Calculated properties

crystal	space group	functional	extinction ratio of the wire-grid polariser at a wavelength of 248 nm [dB]	wire-grid polarizer transmittance at 248 nm [%]
monoclinic Sr<sub>3</sub>CaSn<sub>4</sub>O<sub>12</sub>	Pm	Meep, on r²SCAN with the gap of HSE06	5.1	80
orthorhombic CuPt<sub>3</sub>O<sub>6</sub>	Cmmm	Meep, on r²SCAN+U	25.7	45
tetragonal TiWCu	P4/nmm	Meep, on r²SCAN	34.2	50